First-principles data

[r2SCAN] KAg(CN)2 in P-31c: net moment per formula unit = 0.00 μB
[r2SCAN] LaMgGa in P-62m: total magnetic moment = 0.00 μB per formula unit
[r²SCANh] IrSiS in P21/c: magnetic moment = 0.00 μB per formula unit
[r²SCAN+rVV10] Mg4ZnO5 in I4/m: net moment = 0.00 μB/formula unit
[r2SCAN] V6PdSb in Pm-3: magnetic moment = 0.00 μB/formula unit
[r2SCAN] GeRuO4 in Cmmm: total magnetic moment = 0.00 μB per formula unit
[r²SCAN+rVV10] NaAg3Te2 in P321: net moment = 0.00 μB/formula unit
[HSE06] GdGaO3 in Pm-3m (remark: another spin order may be lower): total magnetic moment per formula unit = 7.0 μB